crystal; space group; case; method; remark; result
HfZrO4; Pc; Al on Hf's site next to Mg on Hf's site, an ordered alloy; PBE0; "the host may rearrange around Al_Hf–Mg_Hf(0); the host may rearrange around Al_Hf–Mg_Hf(-1)"; ε(0/-1) − Ev 1.46 eV
orthorhombic KAuS5; Ibam; point defect v_{K}, 4d site at (0.5, 0, 0); HSE06; -; "ε(0/-1) − Ev 0.39 eV; Ec − ε(0/-1) 2.23 eV"
tetragonal scheelite BiVO4; -; point defect Sn_{Bi}; HSE06; -; "ε(+1/-1) − Ev 2.07 eV; Ec − ε(+1/-1) 1.22 eV"
monoclinic Ba2MgSi2O7; -; point defect v_{O}, at (0.2, 0.16, 0.77), Wyckoff 8f; DD-RSH-CAM; -; "ε(0/-1) − Ev 7.93 eV; ε(-1/-2) − Ev 8.25 eV"